DFT results

1. PdGeTeS<sub>2</sub> [C2/m]: r2SCAN+rVV10 m<sub>e</sub>* 0.53 mₑ
2. CaMg<sub>3</sub>Sn<sub>2</sub> [C2/m], 119Sn Mössbauer parameters: r²SCAN average Mössbauer isomer shift (IS) referenced to CaSnO<sub>3</sub> or SnO<sub>2</sub> 1.91 mm/s
3. TiNi<sub>5</sub>Cu<sub>2</sub> [I4/mmm], (100) surface, film thickness 5.4 Å: r²SCAN avg. NN distance r<sub>NN</sub> 2.437 Å, slab thickness d between the centres of the outermost atoms 3.625 Å, minimum atomic pair distance r<sub>min</sub> 2.406 Å
4. MnAlGeO<sub>5</sub> [Pnnm]: r2SCAN+U m<sub>h</sub>* along a 2.1 mₑ, b-axis hole mass m<sub>h</sub>,b 2.3 mₑ, c-axis hole effective mass 7.6 mₑ
5. RbBiClF3 [C2/m]: r²SCAN electron density-of-states effective mass 1.1 mₑ, effective density of states in the conduction band at 300 K 2.8e+19 cm⁻³, energy separation to the next conduction band 0.89 eV, hole mass 9.5 mₑ, hole density-of-states effective mass 13 mₑ, effective valence band density of states (300 K) 1.2e+21 cm⁻³
6. Sr2AlNbO6 [Fm-3m], +3.6% uniaxial strain along [111]: AM05 computed minimum direct band gap 2.861 eV
7. a-(ZrO<sub>2</sub>)<sub>0.355</sub>(TiO<sub>2</sub>)<sub>0.323</sub>(HfO<sub>2</sub>)<sub>0.247</sub>(Al<sub>2</sub>O<sub>3</sub>)<sub>0.075</sub>: r2SCAN+rVV10 (remark: a learned potential made the glass) electronic contribution to the dielectric constant 4.55, static dielectric constant 20.3
8. Pr<sub>2</sub>BiO<sub>2</sub> [I4/mmm]: r²SCAN λ at the reflectance dip 550 nm, dip reflectivity R<sub>dip</sub> 9 %
9. dicalcium plumbide [Pnma]: r²SCAN static k value 25.6
10. C<sub>8</sub>H<sub>40</sub>N<sub>4</sub>O<sub>16</sub>P<sub>4</sub> [P2<sub>1</sub>/c]: r2SCAN+rVV10 average Bader charge of C 0.26 e, average Bader charge of H 0.28 e, average Bader charge of P 3.87 e, average Bader charge of O -1.52 e, average Bader charge of N -1.14 e
11. YZr<sub>2</sub>Ru<sub>3</sub> [P4/mmm]: r²SCAN (remark: metallic, and in good metals electrons carry most of the heat) K/μ 2.14, longitudinal wave speed c<sub>L</sub> 5.50 km/s, sound velocity v<sub>T</sub> (shear mode) 2.95 km/s, Debye velocity 3.29 km/s, Θ<sub>D</sub> 374 K, κ<sub>ph</sub>,min 0.92 W m⁻¹ K⁻¹
12. γ2-Mn<sub>5</sub>Al<sub>8</sub> [R3m], 600 K: r²SCAN (remark: metallic, and in good metals electrons carry most of the heat; the lattice part leaves out scattering by electrons, so may be too high) phononic part of the thermal conductivity for heat flow along the crystallographic a axis 1.5 W m⁻¹ K⁻¹, lattice thermal conductivity along [010] 1.5 W m⁻¹ K⁻¹, lattice thermal conductivity along the c axis 1.5 W m⁻¹ K⁻¹
13. a-(In<sub>2</sub>O<sub>3</sub>)<sub>0.212</sub>(SnO<sub>2</sub>)<sub>0.424</sub>(MgO)<sub>0.364</sub>: r2SCAN+rVV10 (remark: a learned potential made the glass) glass-limit thermal conductivity at 300 K from Cahill's formula 1.0 W m⁻¹ K⁻¹, high-temperature minimum thermal conductivity (Cahill model) 1.1 W m⁻¹ K⁻¹, P-wave velocity V<sub>P</sub> 5.43 km/s, transverse acoustic velocity 2.80 km/s
14. CrSiS<sub>3</sub> [R-3], temperature: 300: Boltzmann equation in r2SCAN+rVV10 (remark: without scattering by spins) average lattice thermal conductivity at 300 K (r2SCAN+rVV10) 32.5 W m⁻¹ K⁻¹, lattice contribution to the thermal conductivity along the least conducting axis at 300 K, calculated by solving the BTE with the r²SCAN functional 2.96 W m⁻¹ K⁻¹, lattice thermal conductivity anisotropy ratio κ<sub>max</sub>/κ<sub>min</sub> at 300 K (BTE, r2SCAN) 15.97
15. R-3m MoB2(01-12) on Pm-3n Nb3Pt(100), fit 2: r2SCAN+rVV10 separation work 4.68 J m⁻², minimum atom–atom distance between film and substrate 2.25 Å, ΔΦ (MoB<sub>2</sub> relative to Nb<sub>3</sub>Pt) 0.485 eV
16. LaCu<sub>2</sub>InSn [P4/nmm]: r²SCAN DOS at E<sub>F</sub> 0.40 per eV per atom